DFT results

Within PET-OMat-S (machine-learned potential), ScB<sub>3</sub>N<sub>4</sub> (P-4m2) (in the unit cell of AlB<sub>3</sub>N<sub>4</sub>) is found to have a lowest Γ-point phonon frequency excluding acoustic modes (imaginary reported as negative) of 98.18 cm⁻¹.
The (110) surface of CoNi4Al5 (C2/m) (7.6 Å film) was studied in r2SCAN, where its near-Fermi-level density of states (DOS, window half-width ≈ 0.2 eV) equals 0.472 states/eV per atom.
Within r2SCAN+rVV10, the potassium silver plutonium selenide KAgPuSe<sub>3</sub> (Cmcm) is found to have a Pu spin moment magnitude (with SOC) of 4.07 μB.
Valence-band holes in strontium gallium nitride Sr<sub>6</sub>GaN<sub>5</sub> (P6<sub>3</sub>/mcm) was studied in r2SCAN + spin-orbit coupling (remark: The undoped crystal's own electrons and holes change the coefficient by 10 μV/K or more up to 10¹⁹ per cm³ at 600 K and up to 10²⁰ at 900 K, and the second set's often at heavier doping and lower temperature too. Those values, of which some even have their sign reversed, hang on the gap, and on giving electrons and holes the same relaxation time. r2SCAN usually makes a gap too narrow. HSE06 gives these bands a gap of 1.17 eV), where its Seebeck coefficient (1e+18 cm⁻³ doping, 300 K) equals 603 uV/K, its Seebeck coefficient (1e+19 cm⁻³ doping, 300 K) equals 405 uV/K, its Seebeck coefficient (1e+20 cm⁻³ doping, 300 K) equals 215 uV/K and its Seebeck coefficient (1e+21 cm⁻³ doping, 300 K) equals 73 uV/K.
Within r2SCAN+rVV10, Rb3K4LiCl8 (C2/m) is found to have a mean atomic volume of 31 Å3/atom.
Fm-3m CsF (100) on top of P-3m1 Ba<sub>5</sub>Ta<sub>4</sub>O<sub>15</sub> (0001) was studied in r2SCAN+rVV10 with HSE06 band edges, where its VBO (CsF relative to Ba<sub>5</sub>Ta<sub>4</sub>O<sub>15</sub>) equals -1.56 eV and its CBO (CsF relative to Ba<sub>5</sub>Ta<sub>4</sub>O<sub>15</sub>) equals 1.44 eV.
Within PBEsol, the lanthanum oxide LaO<sub>2</sub> (C2/m) is found to have a lowest Γ-point phonon frequency excluding acoustic modes (imaginary reported as negative) of 102.3 cm⁻¹.
ferroelectric lithium tantalate was studied in Boltzmann equation in r2SCAN, where its r2SCAN BTE coherent share of κ<sub>lat</sub> at 300 K equals 6.00 %, its r2SCAN Boltzmann-transport lattice thermal conductivity anisotropy (highest/lowest direction) at 300 K equals 1.40, its κ<sub>lat</sub> along the lowest-conductivity axis (T = 300 K, r²SCAN) equals 5.92 W/m-K, its mean relative phonon linewidth at 300 K (BTE, r2SCAN) equals 2.60 % and its r2SCAN BTE lattice thermal conductivity at 300 K, averaged over x, y and z equals 6.71 W/m-K. Experiment gives it a thermal conductivity of 4.2 W/(m K) (single crystal).
Within r2SCANh, NS<sub>2</sub> (P4<sub>2</sub>nm) (at 4 gigapascals) is found to have a calculated E<sub>gap</sub> of 1.7 eV.
Within r2SCAN+U, the (1 1 0) facet of manganese indium oxide Mn<sub>2</sub>In<sub>2</sub>O<sub>7</sub> (Fd-3m) (outermost layer half a plane of MnIn, subsurface 2 O, from the bulk band edges) is found to have a CBM depth below vacuum of 4.5 eV.
Interstitial vanadium diffusion in garnet Y<sub>3</sub>Al<sub>5</sub>O<sub>12</sub> (4+ charge state, unpaired electrons: 1) was studied in r2SCAN (remark: In r2SCAN a form with the displaced host atom further from the guest, or the host further rearranged, lies up to 0.2 eV below the lowest compact form), where its migration barrier in all three dimensions equals 1.05 eV.
the cesium yttrium uranium telluride Cs<sub>3</sub>YU<sub>2</sub>Te<sub>6</sub> (C2/m) was studied in r2SCAN+rVV10, where its electron effective mass along a equals 0.35 mₑ, its m<sub>e</sub>* along b equals 0.35 mₑ and its effective mass of electrons along the ab-plane normal equals 0.60 mₑ.
the Y-Pd-Au compound YPdAu<sub>2</sub> (Fmmm) was studied in r2SCAN, where its real part of the dielectric constant at a wavelength of 633 nm equals -3.9 and its Im(ε) at 633 nm equals 15.
the lanthanum actinium indium nitride LaAcInN<sub>3</sub> (P2<sub>1</sub>/m) was studied in r2SCAN, where its energy above hull (E<sub>hull</sub>) equals 0.0 meV per atom, its cohesion energy equals 5.04 eV per atom, its D<sub>calc</sub> equals 8.38 g/cm3 and its ΔE<sub>f</sub> with SOC equals -0.998 eV per atom.
Within r2SCAN, ordered BaMgGe<sub>0.5</sub>Si<sub>0.5</sub> (P4mm) is found to have a distance between the nearest magnesium and silicon atoms of 2.82 Å, a distance between the nearest magnesium and germanium atoms of 2.84 Å, a distance between the nearest barium and germanium atoms of 3.46 Å and a distance between the nearest barium and silicon atoms of 3.47 Å.
Within PBEsol, the chromium tin carbide Cr<sub>2</sub>SnC (R3m) is found to have a net spin moment of 0.5 μB/atom.
ruthenium monoboride (RuB) (P6<sub>3</sub>/mmc) was studied in HSEsol, where its lowest Γ-point phonon frequency excluding acoustic modes (imaginary reported as negative) equals 195.1 cm⁻¹.
Within rVV10, TiSn<sub>2</sub>SSe<sub>5</sub> (P3m1) is found to have a c<sub>44</sub> of 8.95 GPa and a Poisson's ratio (Voigt–Reuss–Hill average) of 0.279.
La5Rh3Al2 (I213) was studied in r2SCAN (remark: metallic, and in good metals electrons carry most of the heat), where its B/G equals 3.67, its v<sub>l</sub> equals 3.64 km/s, its v<sub>t</sub> equals 1.63 km/s, its Debye-averaged speed of sound equals 1.84 km/s, its Debye characteristic temperature equals 186 K and its minimal lattice thermal conductivity (k<sub>min</sub>) equals 0.45 W/m-K.
AuCa2LiN2 (P42/mnm, tetragonal) was studied in HSE06, where its calculated E<sub>gap</sub> equals 1.8 eV.
W4Re2CN (P-6m2) was studied in r2SCAN, where its net spin moment equals 0.0 μB/atom.
The (0 1 1) facet of manganese cobalt germanide Mn<sub>5</sub>Co<sub>6</sub>Ge (Immm) was studied in r2SCAN, where its surface energy equals 2.3 J/m2.
tricalcium diborate (Ca<sub>3</sub>(BO<sub>3</sub>)<sub>2</sub>) (Pnnm) was studied in HSE06, where its electronic contribution to the dielectric constant equals 2.76, its refractive index equals 1.66, its linear birefringence equals 0.024, its sub-bandgap reflectance equals 0.062 and its α<sub>el</sub> equals 12.0 Å³ per formula unit.
the Mg-Hf-In compound Mg<sub>3</sub>HfIn<sub>4</sub> (I4/mmm) was studied in r2SCAN, where its unscreened plasma energy of the conduction electrons equals 4.90 eV, its minimum unscreened plasma energy over polarizations equals 4.77 eV, its lowest volume plasmon energy E<sub>p</sub> equals 12.28 eV, its plasmonic figure of merit −ε′/ε″ at 633 nm equals 0.18, its fraction of incident sunlight absorbed by an opaque specimen equals 31 % and its light transmittance τ<sub>v</sub> of a 10 nm layer equals 13 %.
Within r2SCAN, ordered Mg<sub>0.5</sub>Zn<sub>0.5</sub>S (P-4m2) is found to have a B/G of 2.58, a v<sub>l</sub> of 5.85 km/s, a v<sub>t</sub> of 2.96 km/s, a Debye-averaged speed of sound of 3.32 km/s, a Debye characteristic temperature of 358 K and a minimal lattice thermal conductivity (k<sub>min</sub>) of 0.86 W/m-K.
the Cr-Ni-Pt compound Cr<sub>2</sub>Ni<sub>3</sub>Pt<sub>3</sub> (Pmmm) was studied in r2SCAN, where its shear modulus of elasticity equals 96.8 GPa, its Young's modulus E equals 250 GPa, its Poisson's ratio (μ) equals 0.29, its D<sub>calc</sub> equals 13.7 g/cm3, its inverse volume compressibility equals 200 GPa and its universal anisotropy index A^U equals 0.50.
Ag2RuO4 (Pnma) was studied in r2SCAN, where its Bader volume averaged over Ag sites equals 16.6 Å^3, its Bader volume averaged over Ru sites equals 10.6 Å^3 and its Bader volume averaged over O sites equals 11.7 Å^3.
Within r2SCAN, the Ti-W compound TiW<sub>2</sub> (Fmmm) is found to have an EFG V<sub>zz</sub> (Ti) of 3.17 ×10²¹ V/m², a (V<sub>xx</sub> − V<sub>yy</sub>)/V<sub>zz</sub> at the Ti site of 0.64, a Ti quadrupolar coupling magnitude of 18.9 MHz, a highest Ti NQR frequency of 3.88 MHz, an EFG V<sub>zz</sub> (W) of -5.09 ×10²¹ V/m² and a (V<sub>xx</sub> − V<sub>yy</sub>)/V<sub>zz</sub> at the W site of 0.40.
Within r2SCAN+U, Ca3Mg2Fe(CO3)6 (P-1) is found to have a mean Bader charge on calcium atoms of 1.67 e, a mean Bader charge on magnesium atoms of 1.78 e, a mean Bader charge on iron atoms of 1.56 e, a mean Bader charge on carbon atoms of 2.38 e and a mean Bader charge on oxygen atoms of -1.36 e.
the manganese tin antimonide Mn<sub>4</sub>SnSb<sub>3</sub> (P-6m2) was studied in r2SCAN, where its distance between the nearest manganese and antimony atoms equals 2.78 Å and its distance between the nearest manganese and tin atoms equals 2.78 Å.
Within MACE-MPA-0 (machine-learned potential), MgCu<sub>2</sub>SnOSe<sub>3</sub> (Cm) is found to have a heat of formation of -0.7 eV per atom.
BaTiSe2S (P4/mmm) was studied in r2SCAN+rVV10, where its Ti quadrupolar coupling magnitude equals 20.0 MHz, its highest Ti NQR frequency equals 4.28 MHz, its EFG V<sub>zz</sub> (Se) equals 11.1 ×10²¹ V/m², its (V<sub>xx</sub> − V<sub>yy</sub>)/V<sub>zz</sub> at the Se site equals 0.36, its EFG V<sub>zz</sub> (S) equals 2.07 ×10²¹ V/m² and its (V<sub>xx</sub> − V<sub>yy</sub>)/V<sub>zz</sub> at the S site equals 0.00.